Calculated properties

## CsH6MnRb [F-43m]
GGA-PBE results
cell volume V (Z = 4): 688.8 Å³

## hexagonal magnesium diboride
SevenNet-l3i5 (machine-learned potential) results
cell volume V (3 atoms): 28.85 Å³
volume per atom: 9.617 Å³

## HSe2Ta [R3m]
r2SCAN+rVV10 results
cell volume V (hexagonal axes, 12 atoms): 204.8 Å³

## CaPt5 [P6/mmm]
GGA-PBEsol results
cell volume V (Z = 1): 106.9 Å³
volume per atom: 17.82 Å³

## CsCl-type MnPd
GGA-PBE results
remark: not the ground state
cell volume V: 30.43 Å³
number of atoms in the cell: 2
volume per atom: 15.21 Å³

## H2I4KTl [I422]
B3LYP results
cell volume V (Z = 2): 617.4 Å³
volume per atom: 38.59 Å³

## Cl2Cu5Fe3S6 [P63mc]
r2SCAN meta-GGA results
cell volume V (64 atoms): 1178 Å³
volume per atom: 18.41 Å³

## NaLiTaNbS6 [R3]
GGA-PBEsol results
cell volume V (hexagonal axes, 30 atoms): 598.8 Å³

## Ag2AlGaO4 [P-6m2]
PET-OMAD-S+D3(BJ) (machine-learned potential) results
cell volume V: 179.1 Å³
number of formula units Z: 2
volume per atom: 11.19 Å³

## GaNi3 [I4/mmm]
r2SCAN meta-GGA results
cell volume V: 88.45 Å³
number of atoms in the cell: 8

## MgZn3Se3Te [R3m]
GGA-PBEsol results
cell volume V (hexagonal axes): 593.1 Å³
number of formula units Z: 3

## K [Im-3m]
GGA-PBE results
cell volume V: 141.8 Å³
number of atoms in the cell: 2
volume per atom: 70.88 Å³

## pyrite-type MgSe2 [Pa-3]
r2SCAN+rVV10 results
cell volume V: 267.0 Å³
number of formula units Z: 4

## L10 IrTa
rev-vdW-DF2 results
cell volume V (2 atoms): 31.72 Å³
volume per atom: 15.86 Å³

## BeO [P63/m]
r2SCAN meta-GGA results
cell volume V (Z = 6): 97.08 Å³
volume per atom: 8.090 Å³

## Al2As3BiGa2 [Fmm2]
r2SCAN meta-GGA results
cell volume V (Z = 4): 795.7 Å³
volume per atom: 24.87 Å³